| formula | symmetry | theory | result |
|---|---|---|---|
| Ca2PdSnO6 | P21/c | r²SCAN | cell volume 238.0 Å³; number of formula units Z 2 |
| TaW2MoSe8 | Pmm2 | r2SCAN+rVV10 | cell volume 252.7 Å³; number of formula units Z 1 |
| BaCu9Au4 | I4/mcm | r²SCAN | cell volume V 882.0 Å³; number of formula units Z 4 |
| Sn3PtS8 | P-3m1 | LDA | unit-cell volume 242.9 Å³; number of formula units Z 1 |
| chalcopyrite magnesium silicon arsenide | I-42d | PBEsol | unit cell volume 372.8 Å³; number of atoms in the cell 16 |
| Ba3GeO4 | Pnma | r²SCAN | unit cell volume (Z = 4) 632.0 Å³ |
| Na3CeU2Se6 | C2/m | r2SCAN+rVV10 | volume of the unit cell (Z = 2) 646.3 Å³ |
| Fe6PtPdMn2 | P4mm | MACE-MPA-0 (machine-learned potential) | unit-cell volume (10 atoms) 124.0 Å³ |
| Ba2VH6 | Fm-3m | r²SCAN | cell volume 531.7 Å³; number of atoms in the cell 36; volume per atom 14.77 Å³ |
| NbS2H | R3m | HSE06+D3(BJ) | unit cell volume (hexagonal axes, 12 atoms) 167.9 Å³ |
| CdMgZn4Se6 | P3m1 | r2SCAN+D4 | unit cell volume 288.1 Å³; number of formula units Z 1 |
| Pd2FeNiO4 | C2/m | PET-OMat-S (machine-learned potential) | volume of the conventional unit cell (16 atoms) 186.2 Å³ |